At the MACE-MPA-0 (machine-learned potential) level, Ta2W2Mo (I4mm, no. 107) shows a volume of the unit cell of 167.4 Å³, a number of formula units Z of 2 and a volume per atom of 16.74 Å³.
According to r2SCAN+SOC, V3MoSi2 (Fmm2, no. 42) has a volume of the unit cell (24 atoms) of 323.1 Å³.
At the HSE06+D3 level, ordered Al0.25In0.75Br3 (C2, no. 5) shows a volume of the unit cell of 1012 Å³ and a number of atoms in the cell of 32.
At the PBEsol level, Fr3CsBrCl3 (Amm2, no. 38) shows a volume of the unit cell (Z = 2) of 708.8 Å³.
According to r2SCAN, AgPbMgF5 (C2/c, no. 15) has a volume of the unit cell of 853.8 Å³ and a number of atoms in the cell of 64.
According to r2SCAN, Sr2Pd6CuSi (C2/m, no. 12) has a volume of the unit cell (Z = 2) of 398.6 Å³.
At the PBEsol level, CdFeC2O6 (R-3) shows a volume of the unit cell (hexagonal axes, 30 atoms) of 311.2 Å³.
According to HSE06, Cs2NaGaBr6 (Fm-3m) has a volume of the unit cell of 1345 Å³ and a number of atoms in the cell of 40.
According to PBEsol, ScZrN (P-6m2, no. 187) has a volume of the unit cell of 92.70 Å³ and a number of atoms in the cell of 6.
At the r2SCAN level, cubic potassium bismuthide shows a volume of the unit cell of 637.8 Å³ and a number of formula units Z of 4.
According to MACE-MPA-0 (machine-learned potential), Na2TaNbO6 (Pm, no. 6) (remark: doubtful) has a volume of the unit cell of 129.1 Å³ and a number of formula units Z of 1.
At the r2SCAN level, Fe2Pd3Al6 (P-3m1) shows a volume of the unit cell of 157.2 Å³ and a number of atoms in the cell of 11.